La2MnPt4Si3 in P-4m2 by r²SCAN -> La 5d PDOS per atom integrated over occupied states 2.2, centroid of the occupied La 5d PDOS (E$_{F}$ = 0) -2.90 eV, La 4f PDOS per atom integrated over occupied states 0.2, centroid of the occupied La 4f PDOS (E$_{F}$ = 0) -2.40 eV, Mn 3d PDOS per atom integrated over occupied states 5.5, centroid of the occupied Mn 3d PDOS (E$_{F}$ = 0) -3.36 eV
SnS2 in Fd-3m, S on Sn's site by DD-RSH-CAM (remark: further charges may be stable) -> (+/0) level relative to the valence band maximum 0.97 eV, (+/0) level's depth below the conduction band minimum 1.54 eV
trigonal ordered Ba$_{0.5}$Ca$_{0.5}$PdP in P-3m1, no. 164 by r²SCAN -> Pd–P nearest-neighbor distance 2.39 Å, Ca–Pd nearest-neighbor distance 3.13 Å, Ba–P nearest-neighbor distance 3.39 Å
orthorhombic TaPtCu in Imm2, no. 44 by r²SCAN -> 400–700 nm absorption cross section per volume of a sphere in water in the small-particle limit 12 μm²/μm³, 700–1350 nm absorption cross section per volume of a sphere in water in the small-particle limit 4.6 μm²/μm³
B2 ScRh (110) surface by r²SCAN -> surface energy γ 1.83 J/m^2
trigonal BaMgAsH (11-20) surface in P3m1, no. 156, 9.0 Å film by HSE06 -> calculated electronic band gap 2.42 eV
BaTiO$_{3}$/LaScO$_{3}$ interface grown on BaTiO$_{3}$(001) by a dielectric-dependent hybrid+SOC (remark: this method failed a lab check: barrier for electrons) -> conduction band step from BaTiO$_{3}$ to LaScO$_{3}$ 2.801 eV
CaIr6Ga12 in R-3m by r²SCAN -> calcium 3d density of states at the Fermi energy per eV per calcium atom 0.18, iridium 5d density of states at the Fermi energy per eV per iridium atom 0.29, gallium 4s density of states at the Fermi energy per eV per gallium atom 0.040, gallium 4p density of states at the Fermi energy per eV per gallium atom 0.24
orthorhombic PbSc$_{2}$NpO$_{8}$ in Cmmm, no. 65 by r²SCAN -> convex hull distance ΔE$_{hull}$ 41 meV per atom, cohesion energy 5.99 eV atom⁻¹, density ρ 7.02 g/cm^3, formation enthalpy with spin-orbit coupling -2.831 eV atom⁻¹
Nb2CrMn3Ir6 in C2/m by PBEsol (remark: doubtful) -> atomic volume 13.7 Å³ per atom
SiGe (Ge content 87.5%)/Si$_{0.78125}$Ge$_{0.15625}$Sn$_{0.0625}$ interface grown on Si$_{0.25}$Ge$_{0.75}$(001) by HSE06+SOC -> conduction band step from Si$_{0.125}$Ge$_{0.875}$ to Si$_{0.78125}$Ge$_{0.15625}$Sn$_{0.0625}$ -0.480 eV, valence band step from Si$_{0.78125}$Ge$_{0.15625}$Sn$_{0.0625}$ to Si$_{0.125}$Ge$_{0.875}$ 0.405 eV, calculated band gap of Si$_{0.125}$Ge$_{0.875}$ 0.856 eV, calculated band gap of Si$_{0.78125}$Ge$_{0.15625}$Sn$_{0.0625}$ 0.782 eV
tetragonal LiTlMnBr$_{4}$ in I-4, no. 82 by r2SCAN+U+rVV10 shifted to the HSE06 gap -> long-wavelength index of refraction 1.89, high-frequency dielectric constant ε$_{∞}$ 3.56, real part of the complex refractive index at 589 nm 1.94, optical anisotropy Δn in the long-wavelength limit 0.068, birefringence value (Δn) at λ = 589 nm 0.074, Abbe's number 23
AlCoCuO4 in P4_122 by r2SCAN+U -> square root of the c-axis mean-square displacement (MSD) of O at 298 K 0.066 Å, rms displacement of O perpendicular to c at 298 K 0.066 Å
trigonal Ba$_{3}$CrNb$_{2}$O$_{9}$ in P-3m1, no. 164 by HSE06 -> calculated electronic band gap 0.00 eV
olivine-type Mg$_{2}$GeSe$_{4}$, vacancy on the germanium sublattice by r2SCAN with HSE06 band edges (remark: further charges may be stable) -> no. of unpaired electrons for defect charge +2 0.00, no. of unpaired electrons for defect charge +1 1, no. of unpaired electrons for defect charge 0 0.00, no. of unpaired electrons for defect charge -3 1, no. of unpaired electrons for defect charge -4 0.00
MgAl2Si2 in P-3m1 by r2SCAN-L -> formation energy from the elements -0.02 eV atom⁻¹